Simulation summary

Q: What does PBEsol give for Ba₂MnZn₂As₂O₂ [I4/mmm] (-1% (001) biaxial strain)?
A: The magnetic moment is 0.49 Bohr magnetons per atom.

Task: estimate the PET-OMAD-S (machine-learned potential) result for TaVGe [P4/nmm].
Answer: softest optical mode frequency at q = 0 (negative if unstable) 69.85 cm^-1

Task: estimate the r2SCAN result for Y₃Pd₃Zn₈ intermetallic [Immm].
Answer: DOS at the Fermi level 0.43 per eV per atom

Q: What does r2SCAN give for the 151Eu Mössbauer spectrum of EuPdSbO6 [P-31c]?
A: The Eu isomer shift relative to EuF₃ is 0.9 mm/s.